r²SCAN + spin-orbit coupling predicts that Ag3Sc(AsO4)2 [C2/m] (remark: The undoped crystal's own electrons and holes change the coefficient by 10 μV/K or more up to 10¹⁸ per cm³ at 900 K, and the second set's often at heavier doping and lower temperature too. Those values hang on the gap, and on giving electrons and holes the same relaxation time. r2SCAN usually makes a gap too narrow. HSE06 gives these bands a gap of 2.61 eV; The holes are so heavy that they may hop rather than move in bands, which the calculation assumes) has a undoped conductivity over relaxation time (best conducting, 900 K) of 0.0031 ×10¹⁸ per Ω m s, a undoped conductivity over relaxation time (second, 900 K) of 0.0028 ×10¹⁸ per Ω m s and a undoped conductivity over relaxation time (third, 900 K) of 0.0022 ×10¹⁸ per Ω m s. r²SCAN+rVV10 shifted to the HSE06 gap predicts that trigonal CeNaCsCl6 [P-31c, #163] has a refractive index at 589 nm (across c) of 1.72 and a refractive index at 589 nm (along c) of 1.71.